Calculated properties

DFT-r2SCAN predicts that tetragonal AlCu<sub>8</sub>Fe<sub>3</sub>Ni<sub>4</sub>S<sub>16</sub> (space group P-4, tetragonal) has a volume of the unit cell of 561.3 Å³ and a number of atoms in the cell of 32.
PET-OMat-S (machine-learned potential) gives orthorhombic Cu<sub>3</sub>Ru (space group Cmmm, orthorhombic) a conventional cell volume of 99.67 Å³, a number of formula units Z of 2 and a volume per atom of 12.46 Å³.
SevenNet-l3i5 (machine-learned potential) gives hexagonal BaCdOS (space group P6<sub>3</sub>mc, hexagonal) a unit cell volume (8 atoms) of 197.6 Å³.
DFT-PBEsol predicts that rhombohedral Ge<sub>5</sub>Si<sub>3</sub>Ta<sub>2</sub> (space group R3m, rhombohedral) has a conventional cell volume (hexagonal axes) of 667.1 Å³ and a number of formula units Z of 3.
DFT-r2SCAN predicts that monoclinic OZr<sub>9</sub> (space group C2/m, monoclinic) has a unit cell volume of 428.2 Å³, a number of atoms in the cell of 20 and a volume per atom of 21.41 Å³.
r2SCAN+rVV10 gives trigonal CoCu<sub>2</sub>Se<sub>3</sub> (space group P321, trigonal) a unit cell volume of 1154 Å³ and a number of atoms in the cell of 66.
DFT-r2SCAN gives V3FeCoPd2Zn (space group P4mm) a cell volume V (Z = 1) of 105.6 Å³.
DFT-r2SCAN gives LaY5S6 (space group C2/m) a unit cell volume (Z = 2) of 523.7 Å³ and a volume per atom of 21.82 Å³.
DFT-r2SCAN gives orthorhombic Ag<sub>3</sub>Pd<sub>3</sub>Pt<sub>2</sub> (space group Amm2, orthorhombic) a volume of the unit cell of 252.0 Å³ and a number of atoms in the cell of 16.
DFT-PBEsol predicts that hexagonal IrNi<sub>5</sub> (space group P-62m, hexagonal) has a volume of the conventional unit cell of 66.75 Å³ and a number of atoms in the cell of 6.
PET-OMAD-S+D3(BJ) (machine-learned potential) gives rhombohedral In<sub>2</sub>S<sub>4</sub>Zn a volume of the unit cell (hexagonal axes) of 455.5 Å³, a number of formula units Z of 3 and a volume per atom of 21.69 Å³.
r2SCAN+rVV10 predicts that monoclinic LiNaSe<sub>2</sub>Sn (space group C2/m, monoclinic) has a volume of the unit cell of 510.4 Å³ and a number of atoms in the cell of 20.
GFN1-xTB (tight binding) predicts that rock-salt InAs (space group Fm-3m) has a unit-cell volume of 156.0 Å³, a number of formula units Z of 4 and a volume per atom of 19.51 Å³.
DFT-r2SCAN predicts that Sr2Mg4Si3 (space group P-62m) has a volume of the unit cell of 853.2 Å³ and a number of formula units Z of 4.
DFT-PBEsol predicts that monoclinic O<sub>6</sub>PbSr<sub>2</sub>Zr (space group P2<sub>1</sub>/c, monoclinic) has a volume of the unit cell (Z = 2) of 282.1 Å³.
r2SCAN+rVV10 predicts that triclinic C<sub>8</sub>H<sub>10</sub>Br<sub>2</sub>N<sub>6</sub>O<sub>2</sub>Zn (space group P-1, triclinic) has a unit-cell volume of 636.3 Å³ and a number of formula units Z of 2.